| formula | symmetry | method | remark | result |
|---|---|---|---|---|
| MgAlH5 | C2221 | DFT (r2SCAN) | - | unit cell volume 248.9 Å³; number of atoms in the cell 28; volume per atom 8.890 Å³ |
| F6Hg3MoTe2 | C2/m, monoclinic | r2SCAN+U+rVV10 | - | unit cell volume (Z = 2) 477.8 Å³ |
| Fe4Hf3Ni2Ti3 | I4/mmm, tetragonal | DFT (PBEsol) | - | unit cell volume 333.7 Å³; number of formula units Z 2; volume per atom 13.90 Å³ |
| F9LaSc2 | Cmmm, orthorhombic | DFT (PBE) | - | unit cell volume 477.8 Å³; number of atoms in the cell 24; volume per atom 19.91 Å³ |
| Mn3Ni | Pm-3m | DFT (PBEsol) | doubtful | volume of the unit cell (Z = 1) 41.01 Å³ |
| AlZr2 | I4/mcm, tetragonal | DFT (r2SCAN) | - | unit cell volume 252.3 Å³; number of atoms in the cell 12; volume per atom 21.03 Å³ |
| NiSe4W | P2/c, monoclinic | r2SCAN+rVV10 | - | cell volume V (Z = 2) 227.3 Å³; volume per atom 18.94 Å³ |
| C10H10F3NO7 | P-1 | r2SCAN+rVV10 | - | unit cell volume (Z = 2) 559.9 Å³ |
| skippenite (Bi2Se2Te) | R-3m, rhombohedral | MACE-MPA-0+D3(BJ) (machine-learned potential) | - | conventional cell volume (hexagonal axes) 452.7 Å³; number of formula units Z 3 |
| Al3PdZr2 | R-3m, rhombohedral | DFT (r2SCAN) | - | conventional cell volume (hexagonal axes) 312.1 Å³; number of atoms in the cell 18; volume per atom 17.34 Å³ |
| CuNiRu | I4mm, tetragonal | DFT (PBE) | - | conventional cell volume (Z = 2) 74.71 Å³ |
| HfMnSn2 | I4/mmm, tetragonal | DFT (r2SCAN) | - | volume of the unit cell (32 atoms) 665.6 Å³ |